DFT results

1. InKSSe2Si (C2/m): r2SCAN+rVV10 hole mass (along b) 0.33 m_e, hole mass (at 8° from [10−1]) 2.4 m_e, hole mass (at 12° from [101]) 5.3 m_e